Calculations on BaAg2SiSe3S in P1 with r2SCAN+rVV10 yield a formation energy relative to the convex hull of 8 meV per atom, an energy of cohesion of 4.03 eV per atom and a crystal density of 5.40 g cm⁻³.
Calculations on La4AgSn8 in Pmm2 with DFT-r2SCAN yield a mean atoms-in-molecules (AIM) charge on La of 1.42 e, a mean atoms-in-molecules (AIM) charge on Ag of -0.67 e and a mean atoms-in-molecules (AIM) charge on Sn of -0.63 e.
Calculations on Sn2Mo15S19 in P63/m with DFT-r2SCAN yield a total spin moment M_spin with spin–orbit coupling (SOC) of 1.57 μB per formula unit.
Calculations on Se vacancy in Sr5SeS4 in C2/m with r2SCAN+rVV10 with HSE06 band edges (remark: further charges may be stable) yield a ZPL position for electron capture by a center of charge +2 of 1.81 eV, a Franck-Condon shift d_FC for capture of an electron by a center of charge +2 of 0.52 eV, a mean phonon energy E_ph for capture of an electron by the +2 charge state of 22 meV, a lower-bound Huang-Rhys factor for capture of an electron by the defect with charge +2 of 23.7, a classical electron capture barrier for charge state +2 of 0.81 eV and an emission peak energy for radiative electron capture in charge state +2 of 1.29 eV.
With DFT-r2SCAN, we obtain for the (0001) surface of W3Mn20C6 in R-3m a workfunction of 4.33 eV.
With DFT-r2SCAN, we obtain for Cu3GeS4 in Pmn21 an Im ε_inter at ħω = 3 eV of 3.4 and an Im ε_inter at ħω = 5 eV of 7.1.
Calculations on Fr2SnTe2Se in C2/m with r2SCAN+rVV10 yield a volume of 45.8 Å³/atom.
Calculations on Rb2TlAgBr4 in Cmcm with r2SCAN+rVV10 yield a formation energy relative to the convex hull of 63 meV per atom, an energy of cohesion of 2.93 eV per atom, a crystal density of 4.67 g cm⁻³ and an E_form (SOC) of -1.261 eV per atom.
With DFT-r2SCAN, we obtain for CuGaF6 in R-3 (at 300 K) a median phonon MFP for thermal transport of 32 nm, a median v_g (heat carriers) of 3.4 km s⁻¹ and a median τ of heat-carrying phonons of 9.0 ps.
Calculations on a (001) slab of BaFe2As2 in I4/mmm (terminated by a half-occupied layer of Ba over As) with DFT-r2SCAN yield a site-projected magnetic moment of the outermost Fe atoms of 2.93 μB.
Calculations on Nb0.8Sr0.2O1.6N0.4 on top of GaN with r2SCAN with hybrid band edges (remark: a learned potential made the glass) yield a hole injection barrier of 0.16 eV.
Calculations on Hf6Ni16Si7 in Fm-3m with DFT-r2SCAN yield an Im ε_inter at ħω = 3 eV of 13 and an Im ε_inter at ħω = 5 eV of 8.2.
With r2SCAN with HSE06 band edges, we obtain for a substitutional F impurity at the O site in PdSeO4 in C2/c (Wyckoff position 8f (0.18, 0.08, 0.78), chemical potentials set by the host's decomposition products) (remark: further charges may be stable) a defect formation energy E^f for a mid-gap Fermi level of 0.79 eV.
Calculations on Ac2MgHfO6 in P21/c with DFT-r2SCAN yield a ⟨V_Bader⟩(Mg) of 4.6 Å^3, a ⟨V_Bader⟩(Ac) of 20.7 Å^3, a ⟨V_Bader⟩(Hf) of 9.6 Å^3 and a ⟨V_Bader⟩(O) of 13.6 Å^3.
Calculations on Ba6As2PN in P21/c with r2SCAN+rVV10 yield a Ba 5p orbital occupancy per atom of 6.0, a Ba 5p-band center vs. VBM (occupied states) of -13.20 eV, an As 4s orbital occupancy per atom of 1.8, an As 4s-band center vs. VBM (occupied states) of -9.10 eV, an As 4p orbital occupancy per atom of 4.8 and an As 4p-band center vs. VBM (occupied states) of -1.15 eV.
Calculations on Ni(001) on Si3N4(0001) (α-silicon nitride structure) with r2SCAN+rVV10 with HSE06 band edges yield a Schottky barrier height for electrons of 3.86 eV.
With r2SCAN+U+rVV10, we obtain for Li2MoCl6 in R-3 a T_Curie of 5.2 K, a magnetic transition temperature from mean-field theory (MFT) of 7.5 K, a Θ_CW of 7.5 K, a magnon bandwidth of 4.4 meV, a magnon stiffness constant D of 9.6 meV Å² and an exchange stiffness parameter of 0.04 pJ/m.
Calculations on holes in the valence band of Ag2GeF6 in P21/c with r2SCAN+SOC (remark: The holes are so heavy that they may hop rather than move in bands, which the calculation assumes) yield a peak relaxation-time-normalized power factor at 300 K of 2.2 ×10¹⁰ W/(m K² s), a peak relaxation-time-normalized power factor at 600 K of 1.9 ×10¹⁰ W/(m K² s) and a peak relaxation-time-normalized power factor at 900 K of 1.6 ×10¹⁰ W/(m K² s).
Calculations on PtTi/Al2O3 with r2SCAN with HSE06 band edges (remark: a learned potential made the glass; doubtful) yield a Schottky barrier height for holes of 4.39 eV.
Calculations on Sb2Te(0001) (P-3m1) covered by YGe(111) (Cmcm) with r2SCAN+rVV10 yield a W_sep of 0.757 J/m^2, a shortest nearest-neighbour distance across the interface of 2.77 Å and a contact potential of -0.594 eV.
Calculations on Cmcm ZrGe2(010) on Pnnm InS(010) with r2SCAN+rVV10 (remark: this method failed a lab check: work of separation) yield a W_sep of 2.11 J/m^2.
Calculations on a substitutional Ti impurity at the Nb site in double perovskite Sr2DyNbO6 with r2SCAN with HSE06 band edges (remark: further charges may be stable) yield an unpaired electron number in the q = +1 state of 0.00, an unpaired electron number in the q = 0 state of 1 and an unpaired electron number in the q = -1 state of 0.00.
Calculations on holes in the valence band of NaPO3NH3 in P63 with r2SCAN+SOC (remark: The holes are so heavy that they may hop rather than move in bands, which the calculation assumes) yield a Seebeck coefficient α for a doping density of 1e+18/cm³ at 900 K of 850 uV/K, a Seebeck coefficient α for a doping density of 1e+19/cm³ at 900 K of 652 uV/K, a Seebeck coefficient α for a doping density of 1e+20/cm³ at 900 K of 453 uV/K and a Seebeck coefficient α for a doping density of 1e+21/cm³ at 900 K of 252 uV/K.
Calculations on SrCu2Al in P63/mmc with DFT-r2SCAN yield a 400–700 nm absorption cross section per volume of a sphere in water in the small-particle limit of 43 μm²/μm³ and a 700–1350 nm absorption cross section per volume of a sphere in water in the small-particle limit of 4.9 μm²/μm³.